First-principles data

Compound  Space group  Case  Functional  Remark  Result
Ta9VO25  I-4  interstitial vanadium  r²SCAN with HSE06 band edges  further charges may be stable  zero phonon line (electron capture at charge +4) 2.14 eV; relaxation energy (electron capture at charge +4) 1.32 eV; mean phonon energy (electron capture at charge +4) 64 meV; lower bound on the Huang Rhys factor (electron capture at charge +4) 20.7; classical barrier to nonradiative capture (electron capture at charge +4) 0.13 eV; emission peak if radiative (electron capture at charge +4) 0.82 eV
GaAl2P3  Cc  P on Al's site, site 4a at 0.5 0.08 0.5  r²SCAN with HSE06 band edges  -  zero phonon line (hole capture at charge +1) 1.26 eV; relaxation energy (hole capture at charge +1) 0.30 eV; mean phonon energy (hole capture at charge +1) 35 meV; lower bound on the Huang Rhys factor (hole capture at charge +1) 8.4; classical barrier to nonradiative capture (hole capture at charge +1) 0.79 eV; emission peak if radiative (hole capture at charge +1) 0.97 eV
orthorhombic perovskite ScAlO3  -  interstitial oxygen (O_i)  r²SCAN with HSE06 band edges  further charges may be stable  zero phonon line (electron capture at charge -1) 3.46 eV; relaxation energy (electron capture at charge -1) 1.83 eV; mean phonon energy (electron capture at charge -1) 76 meV; lower bound on the Huang Rhys factor (electron capture at charge -1) 24.0; classical barrier to nonradiative capture (electron capture at charge -1) 0.36 eV; emission peak if radiative (electron capture at charge -1) 1.62 eV
ScSbTe3  Pnma  interstitial Sc  r²SCAN+rVV10 with HSE06 band edges  -  zero phonon line (hole capture at charge +2) 0.60 eV; relaxation energy (hole capture at charge +2) 0.20 eV; mean phonon energy (hole capture at charge +2) 22 meV; lower bound on the Huang Rhys factor (hole capture at charge +2) 9.0; classical barrier to nonradiative capture (hole capture at charge +2) 0.20 eV; emission peak if radiative (hole capture at charge +2) 0.40 eV
K2Na4Be2O5  P4_2/mnm  interstitial oxygen (O_i)  r²SCAN with HSE06 band edges  further charges may be stable  zero phonon line (hole capture at charge -2) 2.49 eV; relaxation energy (hole capture at charge -2) 0.74 eV; mean phonon energy (hole capture at charge -2) 55 meV; lower bound on the Huang Rhys factor (hole capture at charge -2) 13.3; classical barrier to nonradiative capture (hole capture at charge -2) 1.04 eV; emission peak if radiative (hole capture at charge -2) 1.75 eV
MgCd7Te8  F-43m  Te vacancy, site 16e at 0.62 0.62 0.62  r²SCAN+rVV10 with HSE06 band edges  further charges may be stable  zero phonon line (hole capture at charge +1) 1.31 eV; relaxation energy (hole capture at charge +1) 1.06 eV; mean phonon energy (hole capture at charge +1) 8 meV; lower bound on the Huang Rhys factor (hole capture at charge +1) 141.2; classical barrier to nonradiative capture (hole capture at charge +1) 0.01 eV
CaSnF6  R-3  tin antisite on the calcium site (SnCa)  r²SCAN with HSE06 band edges  further charges may be stable  zero phonon line (hole capture at charge 0) 4.23 eV; relaxation energy (hole capture at charge 0) 1.89 eV; mean phonon energy (hole capture at charge 0) 50 meV; lower bound on the Huang Rhys factor (hole capture at charge 0) 38.1; classical barrier to nonradiative capture (hole capture at charge 0) 0.72 eV; emission peak if radiative (hole capture at charge 0) 2.34 eV
Al2Ge2O7  C2/c  oxygen vacancy defect (VO), 4e site (0, 0.67, 0.25)  r²SCAN with HSE06 band edges  -  zero phonon line (hole capture at charge -1) 5.09 eV; relaxation energy (hole capture at charge -1) 1.17 eV; mean phonon energy (hole capture at charge -1) 71 meV; lower bound on the Huang Rhys factor (hole capture at charge -1) 16.4; classical barrier to nonradiative capture (hole capture at charge -1) 3.30 eV; emission peak if radiative (hole capture at charge -1) 3.92 eV